Computed values

Calculations on holes in monoclinic B3O6Sb [C2] with HSE06+SOC yield a S at carrier concentration 1e+18 cm⁻³ and T = 300 K of 658 μV K⁻¹, a S at carrier concentration 1e+19 cm⁻³ and T = 300 K of 460 μV K⁻¹, a S at carrier concentration 1e+20 cm⁻³ and T = 300 K of 266 μV K⁻¹ and a S at carrier concentration 1e+21 cm⁻³ and T = 300 K of 93 μV K⁻¹.